Computed values

MnCo [Pmma] by MEAM (force field) => lowest optical phonon frequency at Γ (imaginary shown as negative) 127.0 1/cm
CaMg₁₄NiO₁₆ [P4/mmm] by r2SCAN+U => ΔE_f -2.92 eV per atom